Calculated properties

We ran DFT-PBEsol on HfO2 in P42/nmc and found that its unit cell volume is 64.74 Å³ and its number of atoms in the cell is 6.
We ran SevenNet-l3i5 (machine-learned potential) on WMo in Cmmm and found that its volume of the conventional unit cell is 64.34 Å³ and its number of atoms in the cell is 4.
When Ba₂Pt₆GaAs in R3̄m is calculated with DFT (r2SCAN), the unit cell volume (hexagonal axes) is 656.4 Å³ and the number of formula units Z is 3.
We ran PBE+U on Sr5Cr2SbO10 in I4/mmm and found that its cell volume V is 519.5 Å³ and its number of atoms in the cell is 36.